* PtTe (R-3m): r2SCAN+rVV10 cell volume V (hexagonal axes) 275.0 Å³, number of atoms in the cell 12, volume per atom 22.92 Å³